Calculated properties

[derived from a calculation of effective masses (r²SCAN on HSE06+D3's structure, without spin-orbit coupling)] CuI (C2/m): mean hole mass within the layers in r2SCAN = 0.62 mₑ
[derived from a calculation of effective masses (r²SCAN on HSE06+D3's structure, without spin-orbit coupling)] orthorhombic LuTeCl (Cmcm): mean hole mass within the layers in r2SCAN = 0.28 mₑ
[derived from a calculation of effective masses (r²SCAN on HSE06+D3's structure, without spin-orbit coupling)] β-HfNI: mean hole mass within the layers in r2SCAN = 0.59 mₑ